First-principles data

BiBr3 (bismuth(III) bromide) (No. 167)
functional: G0W0 from r2SCAN (with r2SCAN's spin-orbit coupling added)
theoretical least direct gap by G0W0 with spin-orbit coupling: 1.99 eV
theoretical excess of the least direct gap over the band gap by G0W0 with spin-orbit coupling: 0.00 eV

LaZr2Ir2 (No. 139)
functional: PBEsol
lowest optical phonon at the zone centre (negative if imaginary): 75.17 cm⁻¹
resistivity from phonons at 300 K (in the basal plane): 28.76 μΩ cm
resistivity from phonons at 300 K (along c): 49.45 μΩ cm
electron-phonon coupling constant λ: 0.394
electrons' mean free path at 300 K: 5.113 nm

Ag2AuTlTiS4 (P-42m)
functional: PBEsol
lowest optical phonon at the zone centre (negative if imaginary): 27.96 cm⁻¹

V2SiO5 (No. 70)
functional: r2SCAN+U
electron mass (along a): 12 m_e
electron mass (along b): 20 m_e
electron mass (along c): 20 m_e

K2In3 (No. 139)
functional: r²SCAN
electron mass (in the ab plane): 0.18 m_e
electron mass (along c): 0.26 m_e

TbCo9Si2 (No. 141)
functional: r²SCAN
remark: 4f moments left out
log moment slope with log volume: 1.18
hydrostatic bulk modulus: 150 GPa

La3Sb2Te (Immm)
functional: r2SCAN+rVV10
net moment: 0.00 μB per atom

PdPt12Cu3 (No. 123)
functional: r²SCAN
plasma frequency: 5.61 eV
rms Fermi velocity: 4.50 ×10⁵ m/s
resistivity times mean free path: 7.87 ×10⁻¹⁶ Ω m²
lowest plasma frequency: 5.41 eV
highest plasma frequency: 5.70 eV
resistivity times mean free path along best axis: 7.62 ×10⁻¹⁶ Ω m²

Ba5Nb4O15 (P-3m1)
functional: Boltzmann equation in r2SCAN
share of the lattice thermal conductivity that is tunnelling between modes at 300 K by the Boltzmann equation in r2SCAN: 19.65 %
ratio of the best direction's lattice thermal conductivity to the worst's at 300 K by the Boltzmann equation in r2SCAN: 1.44
lattice thermal conductivity in its worst direction at 300 K by the Boltzmann equation in r2SCAN: 2.04 W/(m K)
mean width of the phonons, as a share of their frequency, at 300 K by the Boltzmann equation in r2SCAN: 2.77 %
mean lattice thermal conductivity in r2SCAN at 300 K: 2.63 W/(m K)

Cu6TaNbS8 (No. 115), temperature: 600 K
functional: r²SCAN
frequency below which heat is carried (50%): 38 cm-1
frequency below which heat is carried (90%): 68 cm-1

LaSc2ZrO (No. 123)
functional: r²SCAN
spin polarisation at Fermi level: -35 %

LaAu2In4 (No. 62)
functional: r²SCAN
unscreened plasma energy of free electrons: 3.21 eV
least unscreened plasma energy over polarisations: 2.62 eV
lowest plasmon: 11.72 eV
plasmonic quality −ε1/ε2 at 633 nm: 0.17
sunlight absorbed by an opaque piece: 36 %
daylight through a 10 nm film: 16 %

Sr3Se2Te (No. 164)
functional: PBEsol on HSE06 bands + spin-orbit coupling
electron mobility at 300 K (mean over directions): 55.17 cm²/(V s)
electron mobility at 300 K (in the basal plane): 55.21 cm²/(V s)
electron mobility at 300 K (along c): 55.10 cm²/(V s)

MoPt2Zn (P4/mmm)
functional: r²SCAN
quadrupole coupling size (Zn): 4.34 MHz
highest NQR line (Zn): 1.30 MHz

Ti3MoN4 (No. 187)
functional: PET-OMAD-S (machine-learned potential)
shear modulus (Hill average): 200.6 GPa
Young's modulus (Hill average): 484.9 GPa
elastic constant C11: 527.5 GPa
elastic constant C12: 121.6 GPa
elastic constant C13: 121.0 GPa
elastic constant C33: 741.8 GPa

YScO3 (Ibca)
functional: PBE0
remark: without LO-TO splitting
top optical phonon: 645 cm⁻¹